Calculated properties

MACE-MPA-0 (machine-learned potential) run on LiSc₂NbO₆ (#146) finished: C44 = 50.59 GPa, Poisson's ratio (Voigt–Reuss–Hill average) = 0.239, polycrystalline longitudinal sound velocity = 6.554 km s⁻¹, isotropic aggregate V_S = 3.839 km s⁻¹, Θ_D (elastic) = 553.3 K
MACE-MPA-0 (machine-learned potential) run on Y₂Ni₃MnGe₄ (#115) finished: C44 = 53.21 GPa, Poisson's ratio (Voigt–Reuss–Hill average) = 0.308, polycrystalline longitudinal sound velocity = 4.698 km s⁻¹, isotropic aggregate V_S = 2.476 km s⁻¹, Θ_D (elastic) = 323.1 K